DFT results

crystal  space group  system  method  result  lab value
YNi2P2  P4/nmm  -  r2SCAN meta-GGA  L* 75; CIELAB a* (+ red, − green) -1; CIELAB b* (+ yellow, − blue) 0.00; C* (CIELAB color) 1  -
rhombohedral CuLaO3  -  +2.4% uniaxial strain along [11-20], other dimensions held  DFT (PBEsol)  lowest optical phonon frequency at Γ (imaginary shown as negative) 50.04 1/cm  -
InNiRuSc  Pmmm  -  r2SCAN meta-GGA  unscreened plasma frequency 2.88 eV; √⟨v_F²⟩ 5.26 ×10⁵ m/s; ρ0λ product 32.1 ×10⁻¹⁶ Ω m²; plasma frequency along the direction where it is lowest 2.56 eV; largest intraband plasma frequency 3.35 eV; ρ0λ along the best axis 24.6 ×10⁻¹⁶ Ω m²  -
CGd2Sc2Si2  I4/mmm  -  r2SCAN meta-GGA  average Bader charge of Gd 1.57 e; average Bader charge of Sc 1.60 e; average Bader charge of Si -2.10 e; average Bader charge of C -2.14 e  -
BCo6Hf2  P4/mmm  -  r2SCAN meta-GGA  spontaneous magnetization 0.33 T; spin polarization at the Fermi level -87 %  -
GdRh2  Fd-3m  -  vdW-DF3-opt2  net spin moment 2.3 Bohr magnetons per atom  saturation moment per atom = 2.27 μB (cubic Laves)
SnTa  P2_13  -  r2SCAN meta-GGA  average volume per atom 20 Å³/atom  -
CaO4  P2/m  -  rVV10  average volume per atom 13 Å³/atom  -
LiBa2TcH6  P-3m1  -  r2SCAN meta-GGA  VB1–VB2 splitting 0.00 eV  -
ordered Mg0.5Zn0.5Te  R3m  +0.75% biaxial strain in the (0001) plane  PET-OMat-S (machine-learned potential)  average volume per atom 32 Å³/atom  -
raspite (O4PbW)  -  at 300 K  r2SCAN meta-GGA  median free path of the heat carriers 8.8 nm; median group velocity of heat-carrying phonons 1.5 km/s; median phonon lifetime (heat-carrying modes) 6.7 ps  -
Mn7F16  R-3  -  r²SCAN+U  average Bader charge of Mn 1.78 e; average Bader charge of F -0.78 e  -
Rb2KAlCl6  Fm-3m  -  r²SCAN+rVV10  electron band mass 0.41 m₀  -
As2Mg  I4_122  arsenic-site nitrogen (N_As), in the growth that favours it most  r²SCAN with HSE06 band edges  formation energy for EF in the middle of the band gap 2.21 eV  -
CuScS2 (11-20)/SiSe2 (100)  -  -  r²SCAN+rVV10  ideal work of separation (W_sep) 0.328 J m⁻²; shortest distance across the interface 2.92 Å; interface dipole Δ 0.611 eV  -
CdIrO6Sr3  R-3c  -  HSE06 hybrid DFT  computed Eg 1.3 eV  -